Calculated properties

We ran DFT (PBEsol) on ordered Cs0.5Rb0.5K2TeH (I4/mmm, tetragonal) and found that its volume is 32.3 Å³ per atom. When CdAlSbSe (R3m, rhombohedral) (ε_biax = -1% in the (0001) plane) is calculated with HSE06 hybrid DFT, the volume is 28.6 Å³ per atom. We ran r2SCAN meta-GGA on PtAgZn2 (P4/mmm, tetragonal) and found that its nearest neighbours (Pt–Zn) is 2.65 Å and its nearest neighbours (Ag–Zn) is 2.81 Å. We ran r2SCAN with HSE06 band edges on an As dopant on a P site in ZnSnP14 (Pnma, orthorhombic) (Wyckoff position 8d at (0.14, 0.05, 0.12), chemical potential limit that minimizes the defect formation energy) and found that its formation energy with Fermi level in mid gap is 0.10 eV. We ran PBE0 on a pair made of an Al vacancy and a Ca dopant on an Al site in AlN (remark: Ca_Al–v_Al(+1) can rearrange into a lower defect; the host may rearrange around Ca_Al–v_Al(+1); Ca_Al–v_Al can rearrange into a lower defect; v_Al can rearrange into a lower defect) and found that its binding energy (positive if they attract) (Ca_Al(0) + v_Al(+1) → Ca_Al–v_Al(+1)) is 1.83 eV. We ran r2SCAN meta-GGA on Y2PtCu (P21/m, monoclinic) and found that its mean Bader charge (Y) is 1.64 e, its mean Bader charge (Pt) is -2.17 e and its mean Bader charge (Cu) is -1.11 e. We ran DD-r2SCANH with spin-orbit coupling on RbTlBr4 (I41/a, tetragonal) and found that its excess of the least direct gap over the band gap by DD-r2SCANH is 0.00 eV. When Cs3Mo2O7Br (P63/mmc, hexagonal) is calculated with r2SCAN meta-GGA, the electrons per atom (filled shells, Br 4p) is 5.8 and the band centre from the valence band top (filled shells, Br 4p) is -0.09 eV.